| formula | symmetry | theory | remark | total spin moment per formula unit [μB] |
|---|---|---|---|---|
| potassium aluminum titanium oxide (KAlTiO4) | I-4 | r²SCAN | - | 0.00 |
| magnesium zinc oxide (Mg3ZnO4) | P4/mmm | r²SCAN | - | 0.00 |
| MnCoFeNi5 | P4/mmm | PBEsol | another spin order may be lower | 9.96 |
| Br2Mg2NaP | P-3m1 | r²SCAN+rVV10 | - | 0.00 |
| Ba6Hf5NO17Ta | Pmmm | r²SCAN | - | 0.00 |
| europium strontium oxide (EuSrO2) | P4/mmm | PBE | another spin order may be lower | 6.99 |
| lithium thallium oxide (LiTlO2) | I41/amd | r²SCAN | - | 0.00 |
| ScW7 intermetallic | P4/mmm | r²SCAN | - | 0.00 |
| Ba2Y5Mg6 | I4/mmm | r²SCAN | the magnetic order is undecided | 0.55 |
| Fe3Sn | P63/mmc | PBEsol | - | 6.55 |
| FeCo5Pt12 intermetallic | Cmmm | r²SCAN | - | 17.45 |
| Cs4RuPtF12 | P-3m1 | PW91 | another spin order may be lower | 2.00 |